First-principles data

At the DFT-r2SCAN level, trigonal Rb3NaRu2O8 (space group No. 164) shows a unit cell volume (14 atoms) of 251.0 Å³.
At the DFT-r2SCAN level, trigonal PbGe2C3 (space group No. 156) shows a unit cell volume of 83.94 Å³, a number of atoms in the cell of 6 and a volume per atom of 13.99 Å³.
According to DFT-r2SCAN, rhombohedral Hf5CN4 (space group No. 166) has a cell volume V (hexagonal axes) of 353.4 Å³ and a number of formula units Z of 3.
According to vdW-DF3-opt2, orthorhombic Na2Pd3Se4 (space group No. 69) has a volume of the unit cell (36 atoms) of 803.8 Å³.
At the optB86b-vdW level, hcp Ag (space group P63/mmc) shows a volume of the conventional unit cell of 34.33 Å³ and a number of atoms in the cell of 2.
At the DFT-r2SCAN level, triclinic InRhVO6 (space group No. 2) shows a unit cell volume (Z = 2) of 216.0 Å³.
At the DFT-PBEsol level, orthorhombic Hf6Ti3Ta3WAl8 (space group No. 35) shows a cell volume V of 730.0 Å³, a number of atoms in the cell of 42 and a volume per atom of 17.38 Å³.
According to DFT-r2SCAN, monoclinic LiAgF2 (space group No. 12) has a unit cell volume (Z = 2) of 90.48 Å³ and a volume per atom of 11.31 Å³.
At the MACE-MPA-0 (machine-learned potential) level, tetragonal dichromium boride shows a cell volume (12 atoms) of 112.9 Å³ and a volume per atom of 9.406 Å³.
At the r²SCAN+D4 level, InP (indium phosphide) shows a cell volume V (Z = 4) of 204.1 Å³ and a volume per atom of 25.51 Å³.
According to r²SCAN+rVV10, monoclinic NiAgCu6 (space group No. 10) has a unit cell volume (Z = 1) of 95.30 Å³.
According to rev-vdW-DF2, AlB2N3 (space group Amm2) has a unit cell volume of 243.2 Å³ and a number of formula units Z of 4.